| crystal | symmetry | method | result |
|---|---|---|---|
| TaV3P2 | I4mm | PET-OMat-S (machine-learned potential) | unit-cell volume (12 atoms) 161.8 Å³ |
| Sc3CuZn3Si2 | P-62m | SevenNet-l3i5 (machine-learned potential) | unit-cell volume (Z = 1) 148.0 Å³ |